Computed values

crystal & symmetry & case & theory & remark & zero-phonon line for hole capture in charge state 0 [eV] & relaxation energy E$_{rel}$ (hole capture, initial charge 0) [eV] & mean phonon energy E$_{ph}$ for capture of a hole by the 0 charge state [meV] & lower bound to the Huang-Rhys S factor for hole capture at a centre in charge state 0 & classical NMP hole-capture barrier (initial charge state 0) [eV] & E$_{em}$ (radiative h⁺ capture, initial charge 0) [eV] \\
\hline
Mg2V2O7 & P-1 & Al on Mg's site, site 2i at 0.01 0.29 0.08 & r²SCAN with HSE06 band edges & further charges may be stable & 3.20 & 0.96 & 81 & 11.9 & 1.31 & 2.24 \\